Simulation summary

formula & symmetry & case & functional & remark & result \\
\hline
α-gallium nitride & - & defect pair of a Li atom occupying a Ga lattice site and a Fe atom occupying a Ga lattice site & r²SCAN & - & binding energy (positive if they attract) (Fe_Ga(0) + Li_Ga(+1) → Fe_Ga–Li_Ga(+1)) 0.99 eV; binding energy (positive if they attract) (Fe_Ga(0) + Li_Ga(0) → Fe_Ga–Li_Ga(0)) 0.71 eV; binding energy (positive if they attract) (Fe_Ga(0) + Li_Ga(-1) → Fe_Ga–Li_Ga(-1)) 0.56 eV; binding energy (positive if they attract) (Fe_Ga(0) + Li_Ga(-2) → Fe_Ga–Li_Ga(-2)) 0.10 eV \\
monoclinic hafnium oxide & #14 & defect pair of a W atom occupying a Hf lattice site and a Sr atom occupying a Hf lattice site & HSE06 & the host may rearrange around Sr_Hf–W_Hf(+2); the host may rearrange around Sr_Hf(+2) & binding energy (positive if they attract) (Fermi level at the host's own trapped hole's level) -0.33 eV \\
beta-gallium oxide & #12 & defect pair of the H interstitial and a Mg atom occupying a Ga lattice site & HSE06 & - & binding energy (positive if they attract) (Fermi level at the host's own trapped hole's level) 0.20 eV; binding energy (positive if they attract) (Fermi level at mid-gap) 0.65 eV; binding energy (positive if they attract) (Fermi level at the conduction band's bottom) 0.65 eV; binding energy (positive if they attract) (between neutral defects) 4.05 eV \\
monoclinic zirconia & #14 & defect pair of a La atom occupying a Zr lattice site and a Ca atom occupying a Zr lattice site & PBE0 & the host may rearrange around Ca_Zr–La_Zr(+2); the host may rearrange around Ca_Zr(0); the host may rearrange around La_Zr(+2) & binding energy (positive if they attract) (Ca_Zr(0) + La_Zr(+2) → Ca_Zr–La_Zr(+2)) 0.81 eV \\